At the DFT-r2SCAN level, K4Hf3Ti9N16 [P4mm] shows a unit-cell volume of 411.5 Å³, a number of formula units Z of 1 and a volume per atom of 12.86 Å³. According to rVV10, hexagonal RuVN2 [P-6m2] has a unit-cell volume (4 atoms) of 38.48 Å³. According to DFT-r2SCAN, rock-salt SnSe has a unit-cell volume of 217.0 Å³ and a number of atoms in the cell of 8. At the DFT-r2SCAN level, Ba3AgGa [C2/m] shows a unit-cell volume (Z = 4) of 873.4 Å³. At the PET-OMat-S (machine-learned potential) level, monoclinic CoNi2GeSi2 [Pm] shows a unit-cell volume (12 atoms) of 144.6 Å³ and a volume per atom of 12.05 Å³. At the PET-OMat-S (machine-learned potential) level, rock-salt NdTe shows a unit-cell volume (8 atoms) of 257.5 Å³. According to DFT-r2SCAN, triclinic Mg8Hg3RuS12 [P1] has a unit-cell volume (Z = 1) of 554.9 Å³. According to DFT-r2SCAN, cubic Sc3NbCN3 [I-43m] has a unit-cell volume (Z = 8) of 724.5 Å³. At the DFT-r2SCAN level, delafossite CuScO2 [R-3m] shows a unit-cell volume (hexagonal axes) of 153.2 Å³ and a number of formula units Z of 3. At the DFT-r2SCAN level, monoclinic YIn2ScN4 [Pm] shows a unit-cell volume (8 atoms) of 126.4 Å³. At the r2SCAN+rVV10 level, monoclinic CsHg3Cl7 [C2/m] shows a unit-cell volume of 609.4 Å³ and a number of formula units Z of 2. According to MACE-MPA-0 (machine-learned potential), ScTaO4 [P-4m2] has a unit-cell volume of 64.60 Å³ and a number of formula units Z of 1. At the CHGNet 0.3.0 (machine-learned potential) level, La2NiAlO6 [P4/mmm] shows a unit-cell volume of 113.5 Å³ and a number of atoms in the cell of 10. According to r2SCAN+rVV10, orthorhombic Al3SbTe3 [Pmn2_1] has a unit-cell volume of 434.3 Å³ and a number of atoms in the cell of 14. At the MS2 level, Ga2Al3N4As [Imm2] shows a unit-cell volume of 252.8 Å³, a number of formula units Z of 2 and a volume per atom of 12.64 Å³. According to PBE+D3(BJ), trigonal WMoS3Se [P3m1] has a unit-cell volume of 107.4 Å³, a number of formula units Z of 1 and a volume per atom of 17.90 Å³. At the DFT-PBE level, vacancy-ordered double perovskite Cs2TeCl6 shows a unit-cell volume (36 atoms) of 1291 Å³. At the DFT-r2SCAN level, MgHf4Ru5 [P4/mmm] shows a unit-cell volume (Z = 1) of 165.2 Å³ and a volume per atom of 16.52 Å³. According to DFT-PBEsol, PbSiO3 [Pm-3m] has a unit-cell volume of 50.87 Å³ and a number of atoms in the cell of 5. According to DFT-r2SCAN, hexagonal MnRhP [P-62m] has a unit-cell volume of 121.1 Å³, a number of formula units Z of 3 and a volume per atom of 13.46 Å³. According to DFT-r2SCAN, SnGeOs2S2 [Pm] has a unit-cell volume of 103.4 Å³ and a number of formula units Z of 1. At the MACE-MPA-0 (machine-learned potential) level, orthorhombic Nb2IrPdSi2 [Pmc2_1] shows a unit-cell volume (12 atoms) of 178.5 Å³. According to DFT-r2SCAN, orthorhombic NbCo2B4 [Immm] has a unit-cell volume (14 atoms) of 117.3 Å³. According to DFT-r2SCAN, rhombohedral MgAl2B2O7 [R32] has a unit-cell volume (hexagonal axes, 36 atoms) of 423.5 Å³ and a volume per atom of 11.76 Å³.